- ZnBe3Te4 [P-43m]: DFT-r2SCAN mean sound velocity (Debye average) 2.92 km s⁻¹, maximum sound velocity over all directions 4.75 km s⁻¹, slowest speed of sound in any crystal direction 2.26 km s⁻¹, polycrystalline specific acoustic impedance ρv_L 23.4 MRayl, Cahill's glass limit of the phonon thermal conductivity at 300 K 0.61 W/(m·K)
- vanadium tantalum silicide V2TaSi2 [P4/mbm, tetragonal]: DFT-PBEsol compression modulus 206 GPa
- barium copper oxide BaCu2O3 [Cmmm, orthorhombic]: DFT-PBEsol mean atomic volume 15 Å³ per atom
- a-Mg0.9Ba0.1O/monolayer MoS2 stack: r2SCAN with hybrid band edges (remark: a learned potential made the glass; this method failed its lab check) conduction-edge offset (insulator relative to the semiconductor) 3.234 eV, valence-edge offset (hole barrier) 0.196 eV
- BaCaMgAsP [Cmc21, orthorhombic]: r2SCAN+rVV10 and r2SCAN centre of the most intense infrared absorption band 327 1/cm, maximum IR mode intensity 363 km/mol, total integrated IR intensity 2199 km/mol, highest infrared-active longitudinal optical mode frequency 360 1/cm
- scandium tantalum carbide ScTa4C5 [I4/m, tetragonal]: DFT-r2SCAN magnetic moment per atom 0.0 Bohr magnetons per atom
- Li4MnGeO6 [C2, monoclinic]: r2SCAN+U shifted to the HSE06 gap long-wavelength refractive index 2.01, optical permittivity ε_opt 4.03, refractive index at 589 nm 2.07, birefringence in the long-wavelength limit 0.109, Δn(589 nm) 0.126, Abbe number Vd 23
- Al0.61Si0.21La0.18O0.803N0.535 glass: r2SCAN+rVV10 (remark: a learned potential made the glass) Cahill–Pohl κ_min at 300 K 1.2 W/(m·K), high-T Cahill-Watson-Pohl minimum thermal conductivity 1.5 W/(m·K), longitudinal speed of sound 6.90 km s⁻¹, transverse sound velocity 3.84 km s⁻¹
- La-Ru-Zn compound La3Ru3Zn8 [Immm, orthorhombic]: DFT-r2SCAN average Bader volume of La 22.1 Å3, average Bader volume of Ru 19.8 Å3, average Bader volume of Zn 17.6 Å3
- Ca2Ga [Pnma]: DFT-r2SCAN ħω_p (intraband, unscreened) 1.90 eV, lowest principal unscreened plasma frequency 1.51 eV, lowest bulk plasmon energy 11.05 eV, −Re(ε)/Im(ε) at a wavelength of 633 nm 0.22, αs (opaque sample) 45 %, luminous transmittance T_lum for a 10 nm thin film 29 %
- Li4InAsO6 [C2], Cr on Li's site, site 2a at 0 0.67 0, in the growth that favours it most: r2SCAN with HSE06 band edges formation energy (charge +5, Fermi level at VBM) -6.04 eV, formation energy (charge +4, Fermi level at VBM) -6.11 eV, formation energy (charge +3, Fermi level at VBM) -5.38 eV, formation energy (charge +2, Fermi level at VBM) -4.23 eV, formation energy (charge +1, Fermi level at VBM) -0.92 eV, formation energy (charge 0, Fermi level at VBM) 2.53 eV
- Fe2GeI8 [C2/m, monoclinic]: DFT-HSE06 computed band gap 1.7 eV
- Ag3CrO4F [P-43m, cubic]: r2SCAN + SOC (remark: The undoped crystal's own electrons and holes change the coefficient by 10 μV/K or more up to 10¹⁸ per cm³ at 900 K, and the second set's often at heavier doping and lower temperature too. Those values hang on the gap, and on giving electrons and holes the same relaxation time. r2SCAN usually makes a gap too narrow. HSE06 gives these bands a gap of 2.45 eV) intrinsic carrier conc. (T = 900 K) 1.2e+17 per cm³
- Mg-Ir-Ga compound MgIrGa [I4mm, tetragonal]: DFT-r2SCAN unsigned quadrupole coupling constant (QCC) of Ga 6.87 MHz, frequency of the uppermost Ga NQR line 3.43 MHz
- La-Rh-Ga compound La4Rh2Ga [Cc, monoclinic]: DFT-r2SCAN minimum lanthanum–rhodium bond distance d_min 2.69 angstrom, minimum rhodium–gallium bond distance d_min 2.70 angstrom
- Hf-Mn-In compound Hf3Mn2In [P4/mmm, tetragonal]: DFT-r2SCAN mean atomic volume 18 Å³ per atom
- orthorhombic palladium disulfide: r2SCAN+rVV10 Bader partial charge averaged over Pd sites 0.40 e, Bader partial charge averaged over S sites -0.20 e
- CaCr2F10 [C2]: r2SCAN+U distance to the convex hull 12 meV atom⁻¹, ρ 2.89 g/cm^3
- titanium vanadium carbide TiV2C [Cmcm, orthorhombic]: DFT-r2SCAN second-order elastic constant C11 433 GPa, second-order elastic constant C12 108 GPa, second-order elastic constant C13 156 GPa, second-order elastic constant C22 383 GPa, second-order elastic constant C23 140 GPa, second-order elastic constant C33 415 GPa
- film of face-centered cubic Pt(110) on CuAu-I-type MnPt(110), fit 3: r2SCAN+rVV10 W_sep 3.89 J/m², shortest interatomic distance across the interface 2.36 angstrom, ΔΦ (film relative to the substrate) 0.870 eV
- KNa2Tl3Br6 [C2/m]: r2SCAN+rVV10 conduction-band effective mass 0.78 mₑ
- V-Ga-Al compound V4Ga3Al2 [C2/m, monoclinic]: DFT-r2SCAN V 3d partial density of states at the Fermi level per eV per V atom 0.47, Ga 4s partial density of states at the Fermi level per eV per Ga atom 0.024, Ga 4p partial density of states at the Fermi level per eV per Ga atom 0.11, Al 3p partial density of states at the Fermi level per eV per Al atom 0.071
- C16H16O5S [P-1, triclinic]: r2SCAN+rVV10 shifted to the HSE06 gap long-wavelength refractive index 1.75, optical permittivity ε_opt 3.07, refractive index at 589 nm 1.80, birefringence in the long-wavelength limit 0.203, Δn(589 nm) 0.228, Abbe number Vd 20
- Cs3VO3Se [P21/m, monoclinic]: r2SCAN+rVV10 valence-band separation Ev1 − Ev2 0.02 eV
- CaFe2O4-type BaDy2O4: DFT-r2SCAN density of states effective mass for electrons 0.71 mₑ, effective density of states in the conduction band at 300 K 1.5e+19 per cm³, spacing of the two lowest CBs 0.42 eV, valence-band hole effective mass 3.0 mₑ, density of states effective mass of holes 3.2 mₑ, effective density of states for holes at T = 300 K 1.4e+20 per cm³
- Ta-Mn-Ga compound Ta3Mn8Ga [P3m1, trigonal]: DFT-r2SCAN DOS(EF) (with SOC) 0.59 per eV per atom
- PbWF6 [P312]: DFT-PBEsol C33 53.08 GPa, C44 22.07 GPa, polycrystalline Poisson's ratio ν (Hill average) 0.369, longitudinal sound speed in the polycrystalline material 2.372 km s⁻¹, polycrystalline transverse sound velocity 1.079 km s⁻¹, elastic-constant Debye temperature TD 140.3 K
- RbK(OH)Cl [P21/m, monoclinic]: DFT-r2SCAN heat of formation -1.7 eV per atom
- Hf3Cu4Si6 [I4/mmm]: DFT-r2SCAN unscreened plasma frequency 3.76 eV, rms electron group velocity at EF 6.27 ×10⁵ m/s, ρ·λ 22.8 ×10⁻¹⁶ Ω m², lowest free-carrier plasma energy 2.45 eV, largest principal value of ωp 4.26 eV, ρ × λ (best axis) 18.3 ×10⁻¹⁶ Ω m²
- platinum tin sulfide Pt2SnS6 [C2/m, monoclinic], V_S, Wyck. 4i, x/a = 0.33, y/b = 0, z/c = 0.9: r2SCAN+rVV10 with HSE06 band edges (remark: further charges may be stable) trap level Et − Ev (+2/+1) 0.13 eV, trap depth Ec − Et (+2/+1) 1.79 eV, trap level Et − Ev (+1/0) 1.18 eV, trap depth Ec − Et (+1/0) 0.75 eV, trap level Et − Ev (0/−1) 1.66 eV, trap depth Ec − Et (0/−1) 0.27 eV
- barium yttrium copper sulfide BaYCuS3 [Cmcm, orthorhombic]: DFT-r2SCAN mean atomic volume 23 Å³ per atom
- Hf2Cu3 [I4/mmm]: DFT-r2SCAN magnetic moment per atom 0.0 Bohr magnetons per atom